Computed values

r2SCAN+D3(BJ) gives In2S5 [C2/m] a volume of the conventional unit cell (Z = 2) of 330.2 Å³ and a volume per atom of 23.59 Å³.
GGA-PBE gives MnFe4B2Si [I4/mcm] a volume of the unit cell of 313.3 Å³ and a number of formula units Z of 4.